K$_2$UO$_2$(C$_2$O$_4$)(SO$_4$)·3H$_2$O (#2) by HSE06 => calculated minimum direct band gap 3.75 eV, calculated E$_g$ (with SOC) 3.53 eV, calculated spin-orbit-corrected direct band-gap energy 3.55 eV
Co$_2$Ta$_2$Mg (#127) by r2SCAN => calculated E$_g$ (with SOC) 0.00 eV
ordered Sr$_{0.5}$Ca$_{0.5}$P (#189) by r2SCAN+rVV10 and r2SCAN => maximum thickness-shear-mode (TSM) coupling coefficient k² 0.4 %, highest e$_{31}$,f under substrate clamping 0.14 C m⁻², highest figure of merit for piezoelectric energy harvesting 0.23 GPa
Sr$_3$GeO$_5$ (#130), n-type carriers by HSE06+SOC => thermoelectric power at 900 K and a carrier density of 1e+18 cm⁻³ -518 μV K⁻¹, thermoelectric power at 900 K and a carrier density of 1e+19 cm⁻³ -322 μV K⁻¹, thermoelectric power at 900 K and a carrier density of 1e+20 cm⁻³ -143 μV K⁻¹
ScZrRuCo (F-43m) by r2SCAN (remark: doubtful: a missing or small moment may come from starting with too little spin, or none) => heat of formation -0.49 eV atom⁻¹
Mn$_2$WTi (#123) by r2SCAN => shortest W–Mn distance 2.56 Å, shortest Ti–Mn distance 2.59 Å
Al(001) on PtSi(011) (MnP structure) by r2SCAN+rVV10 (remark: this method failed its lab check) => interfacial cleavage energy 2.02 J/m^2, metal–substrate work of adhesion W$_a$ (not exceeding 2σ_metal) 2.02 J/m^2, wetting angle 46 deg
interface of β-Al$_{0.5}$Ga$_{1.5}$O$_3$ with β-AlIn$_{0.25}$Ga$_{0.75}$O$_3$ on β-Al$_{0.5}$Ga$_{1.5}$O$_3$($\bar{2}$01) by a dielectric-dependent hybrid+SOC => conduction-band edge of β-AlIn$_{0.25}$Ga$_{0.75}$O$_3$ above that of β-Al$_{0.5}$Ga$_{1.5}$O$_3$ 0.277 eV, calculated bandgap of β-Al$_{0.5}$Ga$_{1.5}$O$_3$ 5.554 eV, calculated bandgap of β-AlIn$_{0.25}$Ga$_{0.75}$O$_3$ 5.802 eV
CoPtFe$_3$Mn$_3$ (#99), +1.5% (001) biaxial strain, out-of-plane dimension fixed by BEEF-vdW (remark: doubtful) => magnetic moment 0.74 μB/atom
AlB$_3$P$_2$As$_2$ (#156) by PET-OMat-S (machine-learned potential) => bulk modulus B$_0$ 112 GPa
Na6Si3OS8 (P21/c), on the r2SCAN structure by GLLB-SC => calculated E$_g$ 6.33 eV; vs measured: Na6Si3OS8 (monoclinic): band gap 3.57 eV
SrCa2PdN (P4/mmm) by r2SCAN => electronic density of states at the Fermi level N(E$_F$) 0.42 per eV per atom
NdCsO$_2$ (#194), 600 K by r2SCAN => lattice contribution to the thermal conductivity 2.6 W/(m K), lattice thermal conductivity κ$_{pure}$ of isotopically pure material 2.6 W/(m K), κ$_{lat}$ (grain size 100 nm) 2.2 W/(m K), lattice thermal diffusivity 1.3 mm²/s, isochoric volumetric heat capacity 1.99 MJ/(m³ K), heat-capacity-weighted phonon–phonon linewidth in per cent of frequency 6.3
GaTi$_2$ (#63) by r2SCAN => magnetic moment 0.00 μB/atom
HfZrCoNi (Amm2) by PBEsol+DMFT => highest long-lived on-site d-electron moment in the paramagnetic (PM) phase 0.109 μ_B, maximum instantaneous local moment of a d shell 1.429 μ_B, quasiparticle mass enhancement 1.120
Na2SrNpF8 (I-4m2) by r2SCAN+U => heat of formation -3.75 eV atom⁻¹
Rb3SmY2S6 (C2/m) by r2SCAN+rVV10 => heat of formation -2.17 eV atom⁻¹
potassium tetracyanothallate(III) (KTl(CN)$_4$) (#88) by evGW0 from r2SCAN => minimum vertical QP gap in eigenvalue-only self-consistent GW with fixed W (evGW0) 9.54 eV
Si(110) with a KMgH$_3$(110) overlayer by r2SCAN+rVV10 with HSE06 band edges => valence-band edge of KMgH$_3$ above that of Si -2.60 eV, conduction-band edge of KMgH$_3$ above that of Si -0.0988 eV
TlCdCrCl6 (P312) by MACE-MPA-0 (machine-learned potential) => lowest q = 0 optical phonon frequency ν$_{opt}$ (minus sign if imaginary) 14.91 1/cm
TiCuAu2 (Pmmm) by r2SCAN => average Bader volume per Ti atom 10.4 Å³, average Bader volume per Cu atom 11.3 Å³, average Bader volume per Au atom 20.6 Å³
CaSr$_2$O$_3$ (#70) by r2SCAN => mean Sr on-site force constant 135 N/m, mean Ca on-site force constant 119 N/m, mean O on-site force constant 99 N/m
CaAg2GaGe (I4mm) by r2SCAN => heat of formation -0.32 eV atom⁻¹
SnZn$_2$AuCa (#42) by HSE06 => N(E) within ~0.4 eV of E$_F$ 0.388 states/eV per atom
NiTlLiF$_6$ (#102) by r2SCAN+U => DOS effective mass m$_d$* of the conduction band 0.67 m_0, N$_C$ (300 K) 1.4e+19 per cm³, energy offset of the next same-spin conduction band 0.85 eV, valence-band density-of-states effective mass 37 m_0, N$_v$ at 300 K 5.7e+21 per cm³, spacing between the uppermost valence band and the next one of like spin 0.00 eV
ordered Cd$_{0.4}$Hg$_{0.6}$S (#160), under uniaxial strain of +2.4% in the [1$\bar{1}$00] direction by r2SCAN => strain energy E$_s$ 2.056 meV/atom, applied uniaxial stress (σ > 0 for tension) 1.136 GPa
Al$_3$Ag$_2$Y (#191) by TPSS => heat of formation -0.34 eV atom⁻¹
Sc$_6$Ge$_2$PSe$_3$ (#12) by r2SCAN => ω$_p$ 3.14 eV, root-mean-square Fermi velocity 6.11 ×10⁵ m/s, λ × ρ$_0$ 31.6 ×10⁻¹⁶ Ω m², lowest plasma frequency ω$_p$ 2.74 eV, largest principal value of ω$_p$ 3.44 eV, resistivity scaling figure of merit ρλ for the best axis 27.0 ×10⁻¹⁶ Ω m²
Hg$_2$CdMg$_3$Te$_6$ (#12) by PBEsol (remark: doubtful) => ⟨ε$_∞$⟩ 8.500, isotropically averaged refractive index n(λ → ∞) 2.916
Cd$_4$TeSe$_2$S (#121) by r2SCAN+rVV10 => calculated E$_g$ 1.07 eV
ZrAg$_2$BaBr$_8$ (#2) by r2SCAN+rVV10 => shortest Zr–Br distance 2.61 Å, shortest Ag–Br distance 2.63 Å, shortest Ba–Br distance 3.19 Å
GaInZrMg (#47) by r2SCAN => magnitude of the Zr quadrupole coupling constant 2.36 MHz, highest-frequency Zr NQR line 0.682 MHz, In-site V$_{zz}$ 13.5 ×10²¹ V/m², indium electric field gradient (EFG) asymmetry parameter 0.93, magnitude of the In quadrupole coupling constant 253 MHz, highest-frequency In NQR line 39.0 MHz